ordered CdTe₀.₂S₀.₈ (I4̄m2), Vac_{Cd} defect, 4e (0, 0, 0.19) by r²SCAN+rVV10 with HSE06 band edges (remark: further charges may be stable) => (-/2-) defect level above the top of the valence band 1.21 eV, (-/2-) defect level below the bottom of the conduction band 0.17 eV
alpha-quartz SiO2 (P3221), C on O's site next to F on O's site by DFT-r2SCAN (remark: the host may rearrange around C_O–F_O(+3); C_O–F_O(+3) may not be converged; C_O–F_O(+1) has rearranged away from the named sites) => (3+/+) defect level above the top of the valence band 0.09 eV
Cd₂GeSiP₄ (I4̄), Vac_{Si} defect by r²SCAN with HSE06 band edges => (2+/+) defect level above the top of the valence band 0.30 eV, (2+/+) defect level below the bottom of the conduction band 1.78 eV, (+/0) defect level above the top of the valence band 0.43 eV, (+/0) defect level below the bottom of the conduction band 1.65 eV, (0/-) defect level above the top of the valence band 1.57 eV, (0/-) defect level below the bottom of the conduction band 0.51 eV
Sr(OH)₂ (Pnma), Vac_{Sr} defect by DFT-HSE06 => (0/2-) defect level above the top of the valence band 2.26 eV, (0/2-) defect level below the bottom of the conduction band 3.66 eV
Ag2Al2Te3Se (C2), F on Te's site, site 2a at 0 0.71 0 by DFT-HSE06 => (+/-) defect level above the top of the valence band 1.26 eV, (+/-) defect level below the bottom of the conduction band 0.80 eV
Ba₃(AsO₄)₂ (R3̄m), Gd_{Ba} defect, 3a site at (0, 0, 0) by DFT-HSE06 (remark: 4f levels left out) => (+/-) defect level above the top of the valence band 4.35 eV, (+/-) defect level below the bottom of the conduction band 1.93 eV
majindeite (Mg₂Mo₃O₈), Vac_{Mo} defect by r²SCAN with HSE06 band edges => (-/2-) defect level above the top of the valence band 2.15 eV, (-/2-) defect level below the bottom of the conduction band 0.84 eV
BiGaIr₂S₆ (P2₁/m), Vac_{Bi} defect by DFT-HSE06 => (-/3-) defect level above the top of the valence band 0.67 eV, (-/3-) defect level below the bottom of the conduction band 0.98 eV
Ca₂BiVO₆ (Cmc2₁), Mo_{V} defect by DFT-HSE06 => (+/0) defect level above the top of the valence band 2.88 eV, (+/0) defect level below the bottom of the conduction band 1.32 eV, (0/-) defect level above the top of the valence band 3.77 eV, (0/-) defect level below the bottom of the conduction band 0.44 eV
tetragonal scheelite LuNbO₄, Mn_{Nb} defect by DFT-HSE06 => (-/2-) defect level above the top of the valence band 2.62 eV, (-/2-) defect level below the bottom of the conduction band 2.73 eV, (2-/3-) defect level above the top of the valence band 2.99 eV, (2-/3-) defect level below the bottom of the conduction band 2.36 eV
La₃BeAlS₇ (P6₃), Hᵢ defect by DFT-HSE06 => (+/-) defect level above the top of the valence band 1.81 eV, (+/-) defect level below the bottom of the conduction band 1.20 eV
KGeO(PO₄) (Pna2₁), As_{Ge} defect, 4a site at (0.25, 0.75, 0.81) by r²SCAN with HSE06 band edges (remark: further charges may be stable) => (+/-) defect level above the top of the valence band 3.83 eV, (+/-) defect level below the bottom of the conduction band 1.81 eV